DFT results

Q: What does r²SCAN+rVV10 with HSE06 band edges give for a film of InGaO3(11-20) on AlAs(110)?
A: The barrier height for holes going from InGaO3 to AlAs is -2.78 eV and the barrier height for electrons going from AlAs to InGaO3 is -1.47 eV.

Q: What does r²SCAN+rVV10 with HSE06 band edges give for Fm-3m RbCl(100) on P-4m2 HgCdTe2(001) [zincblende (100)]?
A: The barrier height for holes going from RbCl to HgCdTe2 is -2.58 eV and the barrier height for electrons going from HgCdTe2 to RbCl is 3.28 eV.

Q: What does r²SCAN+rVV10 with HSE06 band edges give for a film of AgAlS2(101) on Ag3AsS4(010)?
A: The barrier height for holes going from AgAlS2 to Ag3AsS4 is -0.19 eV and the barrier height for electrons going from Ag3AsS4 to AgAlS2 is 1.41 eV.

Q: What does r²SCAN+rVV10 with HSE06 band edges give for a film of InGaO3(11-20) on rhombohedral BaTiO3(11-20)?
A: The barrier height for holes going from InGaO3 to BaTiO3 is -0.41 eV and the barrier height for electrons going from BaTiO3 to InGaO3 is -0.78 eV.

Q: What does r²SCAN+rVV10 with HSE06 band edges give for a film of cubic ZnS(110) on CuAlSe2(110)?
A: The barrier height for holes going from ZnS to CuAlSe2 is -1.03 eV.

Task: estimate the r²SCAN+rVV10 with HSE06 band edges result for P-421m BaS3(101) on Fm-3m Cs2TeBr6(111).
Answer: barrier height for holes going from BaS3 to Cs2TeBr6 1.65 eV and barrier height for electrons going from Cs2TeBr6 to BaS3 1.66 eV

Q: What does r²SCAN+rVV10 with HSE06 band edges give for P42/mnm MnF2(110) on P42/nmc HfO2(101)?
A: The barrier height for holes going from MnF2 to HfO2 is 1.61 eV and the barrier height for electrons going from HfO2 to MnF2 is 0.128 eV.

Q: What does r²SCAN+rVV10 with HSE06 band edges give for a film of rhombohedral MoS2(0001) on AlGaAs2(112) [zincblende (110)]?
A: The barrier height for holes going from MoS2 to AlGaAs2 is -0.22 eV and the barrier height for electrons going from AlGaAs2 to MoS2 is -0.56 eV.

Task: estimate the r²SCAN+rVV10 with HSE06 band edges result for a film of KNdS2(0001) on WSe2(0001) (remark: 4f levels left out).
Answer: barrier height for holes going from KNdS2 to WSe2 0.705 eV and barrier height for electrons going from WSe2 to KNdS2 2.36 eV

Q: What does r²SCAN+rVV10 with HSE06 band edges give for a film of BaO2(001) on YScO3(100)?
A: The barrier height for holes going from BaO2 to YScO3 is 0.67 eV and the barrier height for electrons going from YScO3 to BaO2 is -1.78 eV.

Task: estimate the r²SCAN+rVV10 with HSE06 band edges result for a film of CrSBr(001) on CaO(100).
Answer: barrier height for holes going from CrSBr to CaO -0.925 eV and barrier height for electrons going from CaO to CrSBr -4.50 eV

Q: What does r²SCAN+rVV10 with HSE06 band edges give for Pnma BaCO3(100) on R-3 ZnTiO3(0001)?
A: The barrier height for holes going from BaCO3 to ZnTiO3 is 0.397 eV and the barrier height for electrons going from ZnTiO3 to BaCO3 is 1.90 eV.

Task: estimate the r²SCAN+rVV10 with HSE06 band edges result for Cmcm Ta3N5(110) on I41/amd SrCu2O2(100).
Answer: barrier height for holes going from Ta3N5 to SrCu2O2 -0.338 eV and barrier height for electrons going from SrCu2O2 to Ta3N5 -1.20 eV

Task: estimate the r²SCAN+rVV10 with HSE06 band edges result for a film of Zn3P2(001) on InGaN2(100) [wurtzite (11-20)].
Answer: barrier height for holes going from Zn3P2 to InGaN2 0.95 eV and barrier height for electrons going from InGaN2 to Zn3P2 0.53 eV

Q: What does r²SCAN+rVV10 with HSE06 band edges give for Pm-3m LaAlO3(100) on Cm AlGa3N4(010) [wurtzite (11-20)]?
A: The barrier height for holes going from LaAlO3 to AlGa3N4 is -1.59 eV and the barrier height for electrons going from AlGa3N4 to LaAlO3 is -0.46 eV.

Task: estimate the r²SCAN+rVV10 with HSE06 band edges result for R-3m Ba2NF(10-14) on I-42d MgGeP2(001).
Answer: barrier height for holes going from Ba2NF to MgGeP2 -0.131 eV and barrier height for electrons going from MgGeP2 to Ba2NF -0.378 eV

Q: What does r²SCAN+rVV10 with HSE06 band edges give for a film of Sr3GaN3(0001) on GaP(111)B?
A: The barrier height for holes going from Sr3GaN3 to GaP is -0.67 eV and the barrier height for electrons going from GaP to Sr3GaN3 is -1.47 eV.

Q: What does r²SCAN+rVV10 with HSE06 band edges give for C2/m In2Ge2O7(110) on Fm-3m MgSe(100)?
A: The barrier height for holes going from In2Ge2O7 to MgSe is -3.03 eV and the barrier height for electrons going from MgSe to In2Ge2O7 is -1.68 eV.

Q: What does r²SCAN+rVV10 give for a film of AlAs(110) on ZnSnAs2(110), lattice match 4 (remark: this method missed its lab check)?
A: The barrier height for holes going from AlAs to ZnSnAs2 is -0.71 eV and the barrier height for electrons going from ZnSnAs2 to AlAs is 0.68 eV.

Task: estimate the r²SCAN+rVV10 with HSE06 band edges result for a film of LaOCl(001) on KMgF3(100).
Answer: barrier height for holes going from LaOCl to KMgF3 0.860 eV and barrier height for electrons going from KMgF3 to LaOCl -3.34 eV

Task: estimate the r²SCAN+rVV10 with HSE06 band edges result for a film of trigonal SiO2(10-10) on cubic ZnS(110).
Answer: barrier height for holes going from SiO2 to ZnS -2.27 eV
Experimentally, the interface of SiO2 with ZnS has a valence band offset of 2.8 eV (ZnS's edge is the higher, (111) face).

Q: What does r²SCAN+rVV10 with HSE06 band edges give for a film of SiO2(101) [P4_32_12] on BaSiN2(010)?
A: The barrier height for holes going from SiO2 to BaSiN2 is -3.65 eV and the barrier height for electrons going from BaSiN2 to SiO2 is -0.19 eV.

Task: estimate the r²SCAN+rVV10 with HSE06 band edges result for a film of hexagonal BN(0001) on Ag3AsS3(11-20).
Answer: barrier height for holes going from BN to Ag3AsS3 -1.61 eV and barrier height for electrons going from Ag3AsS3 to BN 2.13 eV

Task: estimate the r²SCAN+rVV10 with HSE06 band edges result for a film of NiPS3(001) on K3P(10-10).
Answer: barrier height for holes going from NiPS3 to K3P -1.50 eV and barrier height for electrons going from K3P to NiPS3 0.619 eV

Task: estimate the r²SCAN+rVV10 with HSE06 band edges result for a film of HfSe3(001) on ZnSiAs2(100).
Answer: barrier height for holes going from HfSe3 to ZnSiAs2 -0.448 eV and barrier height for electrons going from ZnSiAs2 to HfSe3 -1.32 eV

Q: What does r²SCAN+rVV10 with HSE06 band edges give for a film of CsPbF3(100) on Ca2ZnN2(001)?
A: The barrier height for holes going from CsPbF3 to Ca2ZnN2 is -0.692 eV.

Task: estimate the r²SCAN+rVV10 with HSE06 band edges result for Pnma LaYO3(110) on P-3m1 CaMg2N2(0001).
Answer: barrier height for holes going from LaYO3 to CaMg2N2 -2.02 eV and barrier height for electrons going from CaMg2N2 to LaYO3 1.03 eV

Q: What does r²SCAN+rVV10 with HSE06 band edges give for a film of GaP(110) on WS2(0001)?
A: The barrier height for holes going from GaP to WS2 is -0.33 eV and the barrier height for electrons going from WS2 to GaP is 0.38 eV.

Task: estimate the HSE06 hybrid DFT result for a film of AlP(110) on ZnSiAs2(110) (remark: not checked against measurements).
Answer: barrier height for holes going from AlP to ZnSiAs2 -1.00 eV and barrier height for electrons going from ZnSiAs2 to AlP -0.43 eV

Task: estimate the r²SCAN+rVV10 with HSE06 band edges result for a film of SrTiO3(100) on Cu2CdSnTe4(001).
Answer: barrier height for holes going from SrTiO3 to Cu2CdSnTe4 -1.64 eV and barrier height for electrons going from Cu2CdSnTe4 to SrTiO3 1.18 eV

Task: estimate the r²SCAN+rVV10 with HSE06 band edges result for a film of Cu2ZnGeTe4(100) on AuBr(001), lattice match 2.
Answer: barrier height for holes going from Cu2ZnGeTe4 to AuBr 1.25 eV and barrier height for electrons going from AuBr to Cu2ZnGeTe4 -0.860 eV

Q: What does r²SCAN+rVV10 with HSE06 band edges give for Pmc21 AlInN2(100) [wurtzite (11-20)] on P21/c ZnAs2(100)?
A: The barrier height for holes going from AlInN2 to ZnAs2 is -1.79 eV and the barrier height for electrons going from ZnAs2 to AlInN2 is -0.15 eV.